hexagonal YPt2B (P6_222, hexagonal); r²SCAN; axial thermal expansivity (1/a)(da/dT) at room temperature 9.5 ×10⁻⁶ K⁻¹; coefficient of linear thermal expansion (CLTE) parallel to b at room temperature 9.5 ×10⁻⁶ K⁻¹; c-axis CTE at room temperature 3.6 ×10⁻⁶ K⁻¹
orthorhombic SrNi2P4 (Fddd, orthorhombic); r²SCAN; axial thermal expansivity (1/a)(da/dT) at room temperature 11.7 ×10⁻⁶ K⁻¹; coefficient of linear thermal expansion (CLTE) parallel to b at room temperature 15.9 ×10⁻⁶ K⁻¹; c-axis CTE at room temperature 5.0 ×10⁻⁶ K⁻¹
LaMgPd (P-62m); r²SCAN; axial thermal expansivity (1/a)(da/dT) at room temperature 15.4 ×10⁻⁶ K⁻¹; coefficient of linear thermal expansion (CLTE) parallel to b at room temperature 15.4 ×10⁻⁶ K⁻¹; c-axis CTE at room temperature 14.1 ×10⁻⁶ K⁻¹
2H-niobium diselenide; r²SCAN+rVV10; axial thermal expansivity (1/a)(da/dT) at room temperature 7.2 ×10⁻⁶ K⁻¹; coefficient of linear thermal expansion (CLTE) parallel to b at room temperature 7.2 ×10⁻⁶ K⁻¹; c-axis CTE at room temperature 12.2 ×10⁻⁶ K⁻¹